Crystal & Space group & Method & Result \\
\hline
CaInSeS & R3m & DFT (r2SCAN) & volume of the unit cell (hexagonal axes, 12 atoms) 296.8 Å³ \\
Cs4BeAsP & R3m & PET-OMAD-S (machine-learned potential) & volume of the unit cell (hexagonal axes) 836.7 Å³; number of atoms in the cell 21 \\
trigonal Fe7Co2 & P-3m1, no. 164 & MEAM (force field) & volume of the unit cell (Z = 1) 104.7 Å³ \\
triclinic Pd4Ge4SeS3 & P1, no. 1 & DFT (r2SCAN) & volume of the unit cell (12 atoms) 211.7 Å³ \\
monoclinic Sb4Se3Te3 & C2/m, no. 12 & PET-OMAD-S (machine-learned potential) & volume of the unit cell 585.1 Å³; number of formula units Z 2 \\
tetragonal MgInGaTe4 & I-4, no. 82 & DFT (r2SCAN) & volume of the unit cell 478.2 Å³; number of formula units Z 2 \\
B2 MnAu & Pm-3m & SevenNet-l3i5 (machine-learned potential) & volume of the unit cell 33.65 Å³; number of formula units Z 1 \\
rock-salt scandium nitride & Fm-3m, no. 225 & DFT (PBEsol) & volume of the unit cell (Z = 4) 89.46 Å³ \\
tetragonal LaTi2Al4 & I4/mmm, no. 139 & optB88-vdW & volume of the unit cell 271.2 Å³; number of formula units Z 2; volume per atom 19.37 Å³ \\
monoclinic scandium tantalate (ScTaO4) & P21, no. 4 & DFT (LDA) & volume of the unit cell 125.7 Å³; number of formula units Z 2 \\
α-cadmium sulphate & - & SevenNet-l3i5 (machine-learned potential) & volume of the unit cell (Z = 2) 157.5 Å³; volume per atom 13.12 Å³ \\
BaHfS3 & Cmcm & DFT (r2SCAN) & volume of the unit cell (20 atoms) 528.5 Å³ \\
orthorhombic NiRu4Ir & Amm2, no. 38 & DFT (r2SCAN) & volume of the unit cell 158.4 Å³; number of formula units Z 2; volume per atom 13.20 Å³ \\
orthorhombic V2Ag5Au3 & Amm2, no. 38 & hybrid DFT (HSE06) & volume of the unit cell (Z = 2) 351.5 Å³ \\
rhombohedral MgPbSSe & R3m, no. 160 & DFT (LDA) & volume of the unit cell (hexagonal axes) 268.3 Å³; number of atoms in the cell 12 \\
monoclinic Mn2Pd3 & C2/m, no. 12 & DFT (r2SCAN) & volume of the unit cell 148.8 Å³; number of formula units Z 2; volume per atom 14.88 Å³ \\
monoclinic La6P5 & C2/m, no. 12 & r2SCAN+rVV10 & volume of the unit cell 651.2 Å³; number of formula units Z 2 \\
orthorhombic WTlO4 & Cmmm, no. 65 & DFT (r2SCAN) & volume of the unit cell 167.6 Å³; number of atoms in the cell 12; volume per atom 13.96 Å³ \\
rhombohedral SrTaN2 & R-3m, no. 166 & r2SCAN+D3(BJ) & volume of the unit cell (hexagonal axes, Z = 3) 156.3 Å³; volume per atom 13.03 Å³ \\
hexagonal Sc2Mo3Mn4Al3C6 & P-62m, no. 189 & DFT (r2SCAN) & volume of the unit cell (Z = 1) 215.1 Å³ \\
B2 YZn & Pm-3m, no. 221 & DFT (PBEsol) & volume of the unit cell (Z = 1) 43.66 Å³; volume per atom 21.83 Å³ \\
HfTe2 & P-3m1 & r2SCAN+rVV10 & volume of the unit cell (3 atoms) 92.67 Å³ \\
hexagonal CsSc6Ta6Ge3C6Cl6 & P-62m, no. 189 & DFT (r2SCAN) & volume of the unit cell 504.6 Å³; number of formula units Z 1 \\
Ti3Si2N6 & R-3m & DFT (r2SCAN) & volume of the unit cell (hexagonal axes) 333.3 Å³; number of formula units Z 3 \\